Simulation summary

r2SCAN+U+rVV10 gives Na3MoCl6 [P-31c] a volume of the unit cell (20 atoms) of 487.8 Å³ and a volume per atom of 24.39 Å³. SCAN+rVV10 predicts that Ga₂SeS [C2/m, monoclinic] has a conventional cell volume of 372.8 Å³ and a number of formula units Z of 4. DFT-PBEsol gives PbGe2Si7 [R3m] a unit cell volume (hexagonal axes, 30 atoms) of 663.0 Å³. r2SCAN+rVV10 predicts that PbAs₂O₂Te₂ [R-3m, rhombohedral] has a unit cell volume (hexagonal axes, Z = 3) of 443.2 Å³.